Simulation summary

* SnGe2O6 [C2/c]: r2SCAN, harmonic, at constant volume Cv (r2SCAN, harmonic, T = 298 K) 160.2 J/(mol K)
* MgNi4Al8 [I4/mmm]: r2SCAN E_hull 42 meV per atom, cohesive energy 4.23 eV per atom, electronic DOS g(EF) 0.33 per eV per atom, Sommerfeld constant without mass enhancement 10.0 mJ/(mol K²), D_calc 4.39 g/cm3